Simulation summary

[HSE06] As2CaNiRu [I-4m2]: maximum absolute site-projected moment within Ni spheres = 0.44 Bohr magnetons, maximum absolute site-projected moment within Ru spheres = 0.11 Bohr magnetons
[r2SCAN] AuSr2Zn7 [P-4m2]: calculated E_gap = 0.00 eV